Q: What does r2SCAN give for the (100) surface of Fe13Ge3 [Pm-3m] (ending in 4 Fe over Fe3Ge)?
A: The work function is 3.88 eV.

Q: What does r2SCAN give for the BNi3 (001) surface [Pnma] (B termination above Ni)?
A: The work function is 5.06 eV.

Q: What does r2SCAN give for the (100) surface of Rh4GeB [Pnma]?
A: The work function is 5.01 eV.

Task: estimate the HISS result for a (11-20) film of Y2PtAs2 (about 8 Å thick (on the ordered crystal's own axes), with Ag for the outermost Pt).
Answer: work function 3.50 eV

Q: What does r2SCAN give for the AlCaY (413) surface [P6_3/mmc]?
A: The work function is 3.14 eV.

Task: estimate the r2SCAN result for the (10-10) surface of Sc3AgAl3Si2 [P-62m] (ending in half a plane of ScAgAl over Al).
Answer: work function 3.83 eV

Task: estimate the vdW-DF-C09 result for the (100) surface of Co2PdSi2 [P4/mbm] (9.9 Å film).
Answer: work function 4.78 eV

Task: estimate the r2SCAN result for the Al9BaFe2 (10-10) surface [P6/mmm] (half a layer of BaAl termination above 2 Al).
Answer: work function 3.50 eV

Task: estimate the r2SCAN result for the (111) surface of HfSb [P213] (ending in Sb over 3 Hf).
Answer: work function 4.32 eV

Q: What does r2SCAN give for the (01-12) surface of MnCo2Ga4 [R-3m]?
A: The work function is 4.31 eV.

Q: What does r2SCAN+rVV10 give for the antiperovskite Ba3OSn (211) surface?
A: The work function is 2.16 eV.

Task: estimate the r2SCAN result for the BaMo2O12P3 (10-11) surface [R-3c] (PO2 termination above O).
Answer: work function 5.26 eV

Q: What does r2SCAN give for the L12 Al3Ti (110) surface [Pm-3m] (half a layer of Al termination above TiAl)?
A: The work function is 4.22 eV.

Q: What does r2SCAN+rVV10 give for the RhSb2Y6 (0001) surface [P-62m] (Y3Rh termination above Y3Sb2)?
A: The work function is 3.25 eV.

Q: What does PBEsol give for a 2D sheet of Se8Sn3Ti (uniaxially strained in-plane by +0.75%, normal to a shortest lattice vector)?
A: The work function is 5.72 eV.

Q: What does r2SCAN+rVV10 give for the Mg2S3Sc (01-14) surface [P-3m1]?
A: The work function is 2.62 eV.

Task: estimate the r2SCAN result for the BaInO3 (110) surface [Pm-3m].
Answer: work function 5.81 eV

Task: estimate the r2SCAN result for the (0001) surface of Ta5Al3C [P63/mcm] (ending in Ta2C over Ta3Al3).
Answer: work function 3.25 eV

Q: What does r2SCAN give for the CuOTi3 (010) surface [Cmcm]?
A: The work function is 3.80 eV.

Q: What does SOGGA give for the (010) surface of WP2 [C2/m] (4.7 Å film)?
A: The work function is 4.90 eV.

Task: estimate the r2SCAN result for the (113) surface of Tb2Pd5Ge2 [P4/mmm].
Answer: work function 4.19 eV

Q: What does r2SCAN+rVV10 give for the S27Sb17 (-112) surface [P1] (S (out of 3 S) termination above 6 S)?
A: The work function is 5.28 eV.

Q: What does PBEsol give for the (11-20) surface of VMo2C2 [R-3m] (10.3 Å film)?
A: The work function is 4.22 eV.

Task: estimate the r2SCAN result for the C15 HfW2 (211) surface [Fd-3m].
Answer: work function 4.03 eV